YCuTeS [P2₁/c], substitutional Fe impurity at the Cu site (Fe_Cu); r2SCAN with HSE06 band edges (remark: further charges may be stable); transition level above valence band (+2/+1) 0.20 eV; transition level below conduction band (+2/+1) 0.93 eV; transition level above valence band (+1/0) 0.71 eV; transition level below conduction band (+1/0) 0.43 eV
SrMoN₃ [P1], N vacancy defect (v_N), site 1a at 0.65 0.38 0.68; DFT-HSE06; transition level above valence band (+2/+1) 0.66 eV; transition level below conduction band (+2/+1) 0.77 eV; transition level above valence band (+1/0) 1.00 eV; transition level below conduction band (+1/0) 0.42 eV
antiperovskite Sr₃SnO, substitutional F impurity at the O site (F_O); DFT-HSE06; transition level above valence band (+1/0) 0.16 eV; transition level below conduction band (+1/0) 0.00 eV
rutile SnO2 [P42/mnm], Ga on Sn's site next to Ga on Sn's site; DFT-r2SCAN; transition level above valence band (0/-1) 0.01 eV; transition level above valence band (-1/-2) 0.63 eV
K4Er3ScO8 [R-3m], N on O's site, site 18h at 0.16 0.84 0.56; DFT-HSE06 (remark: further charges may be stable; 4f levels left out); transition level above valence band (+3/+1) 1.25 eV; transition level below conduction band (+3/+1) 4.25 eV; transition level above valence band (+1/0) 1.41 eV; transition level below conduction band (+1/0) 4.09 eV; transition level above valence band (0/-1) 2.39 eV; transition level below conduction band (0/-1) 3.10 eV
Ag₃SbSe₂S₂ [C2], substitutional W impurity at the Sb site (W_Sb); DD-RSH-CAM (remark: further charges may be stable); transition level above valence band (+1/0) 1.24 eV; transition level below conduction band (+1/0) 0.02 eV
2H-WS2 [P63/mmc], Zn on W's site; DFT-HSE06 (remark: further charges may be stable); transition level above valence band (0/-1) 0.29 eV; transition level below conduction band (0/-1) 1.30 eV; transition level above valence band (-1/-2) 1.14 eV; transition level below conduction band (-1/-2) 0.45 eV
rutile HfO2 [P42/mnm], Sc on Hf's site; DFT-HSE06 (remark: further charges may be stable); transition level above valence band (+1/-1) 0.32 eV; transition level below conduction band (+1/-1) 5.31 eV
Ba3SnP3 [P21/c], Ge on P's site, site 4e at 0.34 0.03 0.08; DFT-HSE06; transition level above valence band (+1/0) 0.11 eV; transition level below conduction band (+1/0) 1.27 eV; transition level above valence band (0/-1) 0.48 eV; transition level below conduction band (0/-1) 0.89 eV
CeSiO4 [I41/amd], Cl on O's site; r2SCAN with HSE06 band edges (remark: further charges may be stable); transition level above valence band (+1/0) 2.51 eV; transition level below conduction band (+1/0) 0.67 eV
AgCuCdSiS₄ [I4̄], Ag vacancy defect (v_Ag); r2SCAN with HSE06 band edges; transition level above valence band (0/-1) 0.15 eV; transition level below conduction band (0/-1) 1.97 eV
amorphous La2O3, interstitial Co, mean over sites; DFT-r2SCAN (remark: the same calculation in HSE06 failed its lab check; a learned potential made the glass); transition level above valence band (+4/+3) 0.21 eV; transition level above valence band (+3/+2) 1.03 eV; transition level above valence band (+2/+1) 2.28 eV; transition level above valence band (+1/0) 2.97 eV
MgZn3S4 [P-43m], S vacancy; r2SCAN with HSE06 band edges; transition level above valence band (+2/0) 1.89 eV; transition level below conduction band (+2/0) 1.68 eV; transition level above valence band (0/-1) 3.07 eV; transition level below conduction band (0/-1) 0.50 eV; transition level above valence band (-1/-2) 3.46 eV; transition level below conduction band (-1/-2) 0.11 eV
alpha-quartz SiO2 [P3221], Al on Si's site next to interstitial K; DFT-r2SCAN (remark: the host may rearrange around Al_Si–K_i(-2); some electrons of Al_Si–K_i(-2) may be the host's own); transition level above valence band (0/-2) 6.34 eV
bromellite (BeO), pair made of a substitutional B impurity at the Be site and a substitutional Li impurity at the Be site (B_Be–Li_Be); DFT-r2SCAN (remark: some electrons of B_Be–Li_Be(-4) may be the host's own; B_Be–Li_Be(-4) may not be converged); transition level above valence band (-2/-4) 8.22 eV
2H delafossite CuAlO₂, substitutional Cr impurity at the Cu site (Cr_Cu); r2SCAN with HSE06 band edges; transition level above valence band (+1/0) 1.44 eV; transition level below conduction band (+1/0) 2.05 eV; transition level above valence band (0/-1) 3.17 eV; transition level below conduction band (0/-1) 0.32 eV